Simulation summary

| compound | space group | theory | result |
|---|---|---|---|
| monoclinic MnInCl$_{6}$ | C2 | r2SCAN+U+rVV10 | μ$_{0M}$ 0.24 T |
| LaScZn3 | Cmcm | DFT-r2SCAN | μ$_{0M}$ 0.057 T; Fermi-level spin polarization 19 % |
| Ti2Co6C | Fm-3m | DFT-r2SCAN | μ$_{0M}$ 0.25 T; Fermi-level spin polarization -86 % |
| orthorhombic RbBaCrO$_{4}$ | Pnma | r2SCAN+U | μ$_{0M}$ 0.096 T |
| hexagonal Sc$_{6}$ZnSn$_{2}$ | P-62m | DFT-r2SCAN | μ$_{0M}$ 0.26 T; Fermi-level spin polarization 60 % |
| rhombohedral Ba$_{4}$Zn$_{2}$In | R-3m | DFT-r2SCAN | μ$_{0M}$ 0.025 T; Fermi-level spin polarization 31 % |
| orthorhombic Sc$_{6}$CoIr$_{5}$ | Cmmm | DFT-r2SCAN | μ$_{0M}$ 0.025 T; Fermi-level spin polarization 34 % |
| triclinic Ca$_{4}$Zn$_{3}$FeSi$_{8}$O$_{24}$ | P1 | r2SCAN+U | μ$_{0M}$ 0.10 T |
| Ca2Ni7ZnAs3 | I-4m2 | DFT-r2SCAN | μ$_{0M}$ 0.028 T; Fermi-level spin polarization -16 % |
| trigonal CsCrGe$_{2}$Br$_{8}$ | P-3 | r2SCAN+U+rVV10 | μ$_{0M}$ 0.095 T |
| tetragonal Fe$_{5}$IrSi$_{2}$ | P-4m2 | DFT-r2SCAN | μ$_{0M}$ 1.46 T; Fermi-level spin polarization -26 % |
| NaCaUCl6 | P-31c | r2SCAN+U | μ$_{0M}$ 0.13 T |
| orthorhombic V$_{2}$FeNi$_{5}$ | Pbam | DFT-r2SCAN | μ$_{0M}$ 0.034 T; Fermi-level spin polarization 92 % |
| cubic LiPd$_{6}$Pt | Fm-3m | DFT-r2SCAN | μ$_{0M}$ 0.11 T; Fermi-level spin polarization -5 % |
| triclinic AgMn(PO$_{4}$)$_{2}$ | P-1 | r2SCAN+U | μ$_{0M}$ 0.15 T |
| AgNi(SO4)2 | P-1 | DFT-r2SCAN | μ$_{0M}$ 0.081 T |
| ScTiCo2Sb2 | Pmn21 | DFT-r2SCAN | μ$_{0M}$ 0.051 T; Fermi-level spin polarization -37 % |
| Ba2PuSbO6 | I4/m | DFT-r2SCAN | μ$_{0M}$ 0.37 T |
| monoclinic Ba$_{2}$Ag$_{5}$AmS$_{6}$ | C2/m | DFT-r2SCAN | μ$_{0M}$ 0.21 T; Fermi-level spin polarization 100 % |
| monoclinic Na$_{4}$(O$_{2}$)$_{3}$ | Cc | DFT-r2SCAN | μ$_{0M}$ 0.20 T; Fermi-level spin polarization -100 % |
| CsK2CrO4 | I-42m | r2SCAN+U | μ$_{0M}$ 0.074 T |
| tetragonal Fr$_{2}$KMnF$_{6}$ | I4/mmm | r2SCAN+U | μ$_{0M}$ 0.24 T |
| trigonal cesium hexachlorouranate(IV) | P-3m1 | r2SCAN+U | μ$_{0M}$ 0.077 T |
| trigonal CaAgCrF$_{6}$ | P-31c | r2SCAN+U | μ$_{0M}$ 0.27 T |